Calculated properties

SnC3Si12 in I-4m2 was studied in GFN1-xTB (tight binding), where its cell volume V (Z = 2) equals 575.2 Å³.

monoclinic potassium chlorate in P21/m was studied in HSEsol, where its cell volume V (10 atoms) equals 170.5 Å³.

Within DFT (r2SCAN), tetragonal intermetallic Mg5Pt4In in P4/mmm is found to have a cell volume V (Z = 1) of 167.7 Å³ and a volume per atom of 16.77 Å³.

Within r2SCAN+rVV10, rhombohedral ZnNiF6 (zinc nickel fluoride) in R-3 is found to have a cell volume V (hexagonal axes) of 257.0 Å³ and a number of formula units Z of 3.